Simulation summary

VNbC in P3m1 by DFT-r2SCAN (remark: doubtful) → direction-averaged Drude plasma frequency 2.818 eV, intraband plasma energy for polarisation parallel to the c axis 3.037 eV, (ρλ)_c 20.93 10⁻¹⁶ Ω m²
Al2AuCo in Fm-3m, keeping the CoCuAl2 lattice by DFT-r2SCAN (remark: doubtful) → direction-averaged Drude plasma frequency 6.287 eV, mean ρ0 × λ over crystal directions 9.058 10⁻¹⁶ Ω m²
rhombohedral Sb in R-3m, +1% uniaxial strain along [1-100], other dimensions held by DFT-r2SCAN → direction-averaged Drude plasma frequency 2.227 eV, mean ρ0 × λ over crystal directions 90.37 10⁻¹⁶ Ω m²
B2 CdSr, under +2.25% shear between [001] and [110] by DFT-PBEsol (remark: doubtful: the differences between the cells may be largely numerical noise or rounding) → direction-averaged Drude plasma frequency 4.840 eV, mean ρ0 × λ over crystal directions 14.92 10⁻¹⁶ Ω m²
TiTaC2 in P4/mmm, 1:1 superlattice by DFT-PBE → direction-averaged Drude plasma frequency 6.173 eV, in-plane Drude plasma frequency 6.173 eV, intraband plasma energy for polarisation parallel to the c axis 6.172 eV, mean ρ0 × λ over crystal directions 9.437 10⁻¹⁶ Ω m², basal-plane resistivity scaling figure of merit (ρ0λ) 9.443 10⁻¹⁶ Ω m², (ρλ)_c 9.427 10⁻¹⁶ Ω m²
AlB2-type titanium diboride in P6/mmm by DFT-PBE (remark: doubtful) → direction-averaged Drude plasma frequency 3.525 eV, in-plane Drude plasma frequency 3.614 eV, intraband plasma energy for polarisation parallel to the c axis 3.342 eV